DFT results

Cs<sub>4</sub>CuRbSb<sub>2</sub> in R-3m was studied in revM06 (remark: doubtful: it includes the strain energy of another functional's geometry), where its ΔE<sub>mix</sub> vs. R-3m Cs<sub>5</sub>CuSb<sub>2</sub> and R-3m Rb<sub>5</sub>CuSb<sub>2</sub> equals 20.69 meV atom⁻¹.